Calculated properties

* tetragonal AlSc$_{4}$Zr in P4/mmm, No. 123: optB88-vdW atomic volume 22.2 Å^3/atom
* Mg4Sn3GeP8 in P1: r2SCAN meta-GGA atomic volume 24.3 Å^3/atom
* monoclinic PbZn$_{3}$Se$_{2}$STe in Cm, No. 8: HSE06 hybrid DFT atomic volume 26.2 Å^3/atom
* monoclinic CdAsS$_{2}$Br in C2/m, No. 12: r2SCAN meta-GGA atomic volume 24.2 Å^3/atom